[optB86b-vdW] tantalum telluride (Ta₃Te₂) [I4/mmm]: net magnetic moment = 0.0 μB/atom